{"compound": "La32SbN31", "space_group": "Pm-3m", "method": "DFT (r2SCAN)", "magnetic moment [μB/atom]": 0.0}
{"compound": "monoclinic HfO2", "space_group": "P2_1/c", "system": "complex of interstitial hydrogen and calcium incorporated on the hafnium sublattice", "method": "hybrid DFT (HSE06)", "remark": "the host may rearrange around Ca_Hf(0)", "complex binding energy (> 0 is attractive) for neutral pair from neutral constituents [eV]": 4.55}
{"compound": "pyrochlore Ti2Y2O7", "space_group": "Fd-3m", "system": "negative charge carriers (e⁻)", "method": "r2SCAN + spin-orbit coupling", "maximum PF/τ at 300 K [×10¹⁰ W/(m K² s)]": 12, "maximum PF/τ at 600 K [×10¹⁰ W/(m K² s)]": 29, "maximum PF/τ at 900 K [×10¹⁰ W/(m K² s)]": 34}
{"compound": "Na2CoGeO4", "space_group": "Pmn21", "system": "at 600 K", "method": "r2SCAN+U", "intragranular κ_lat along the a axis (grain size 100 nm) [W/(m·K)]": 5.1, "b-axis κph within one 100 nm crystallite [W/(m·K)]": 2.3, "κL along c in a single 100 nm grain [W/(m·K)]": 3.5}
{"compound": "Ga8AuY2", "space_group": "P4/mmm", "method": "DFT (r2SCAN)", "bare intraband plasma frequency ħω_p [eV]": 5.21, "lowest bare plasma energy over all polarisations [eV]": 3.89, "energy of the lowest-lying plasmon [eV]": 13.97, "negative of the ratio of the real to the imaginary part of the permittivity at 633 nm": 0.25, "absorptance averaged over the solar spectrum in the opaque limit [%]": 29, "daylight transmission at 10 nm thickness [%]": 14}
{"compound": "SnSr2", "space_group": "Pnma", "method": "DFT (r2SCAN)", "B/G": 1.67, "longitudinal wave velocity [km/s]": 3.37, "transverse speed of sound [km/s]": 1.95, "mean sound velocity vm [km/s]": 2.16, "Debye temperature θD [K]": 191, "theoretical minimum κL [W/(m·K)]": 0.36}
{"compound": "LaNa3P2", "space_group": "P-3m1", "method": "r2SCAN shifted to the HSE06 gap", "calculated absorption edge offset above Eg [eV]": 0.55, "direct optical absorption onset E_onset at 10 μm⁻¹ [eV]": 2.30, "α at 589 nm (direct transitions only) [per μm]": 0.00, "photovoltaic efficiency limit of a 0.5 μm film from direct optical transitions [%]": 13.2}
{"compound": "Sr4ZnN", "space_group": "C2/m", "method": "r2SCAN+rVV10", "formation energy relative to the convex hull [meV atom⁻¹]": 101, "cohesive energy per atom [eV/atom]": 2.70, "crystallographic density Dx [g/cm3]": 3.38}